Formula; Symmetry; Functional; Result
tetragonal Na₂BeGeO₄; #82; r²SCAN0; "cell volume (Z = 2) 174.8 Å³; volume per atom 10.93 Å³"
orthorhombic NbMnLi₂O₄; #74; MACE-MPA-0 (machine-learned potential); "unit cell volume 337.1 Å³; number of formula units Z 4; volume per atom 10.53 Å³"
orthorhombic GeBr₂; #62; r2SCAN; "cell volume 381.4 Å³; number of atoms in the cell 12"
tetragonal Cu₆Ag₂RhNi₃; #107; SevenNet-0 (machine-learned potential); unit cell volume (Z = 2) 308.4 Å³
tetragonal Pd₁₈W₂MgLi₃; #107; r2SCAN; "conventional cell volume 705.9 Å³; number of atoms in the cell 48"
orthorhombic Mg₂Ba₂SeS₃; #25; rev-vdW-DF2; "unit-cell volume (8 atoms) 209.3 Å³; volume per atom 26.17 Å³"
In5Al3Sb8; Cm; BEEF-vdW; "unit cell volume 1107 Å³; number of formula units Z 2"
Sc3InAlN5; Imm2; PBEsol; "volume of the conventional unit cell 218.4 Å³; number of atoms in the cell 20; volume per atom 10.92 Å³"
Pt2Al; Pnma; PBEsol; cell volume (12 atoms) 173.2 Å³
monoclinic ZrY₂N₂S₂; #14; r²SCAN+rVV10; cell volume (28 atoms) 509.3 Å³
tetragonal Hg₈Te; #83; r²SCAN+rVV10; unit cell volume (9 atoms) 240.0 Å³
tetragonal CoSe; #129; r2SCAN; conventional cell volume (Z = 2) 77.32 Å³
rock-salt ScN; Fm-3m; AM05; cell volume V (8 atoms) 89.36 Å³
BaMgC2N4; R-3m; r2SCAN; conventional cell volume (hexagonal axes, 24 atoms) 364.2 Å³
Mn2WO7; P21/c; r²SCAN+U+rVV10; "volume of the unit cell 399.6 Å³; number of formula units Z 4"
monoclinic Hg₂Ge₂P₃Bi; #5; PET-MAD-S 1.6 (machine-learned potential); conventional cell volume (16 atoms) 401.7 Å³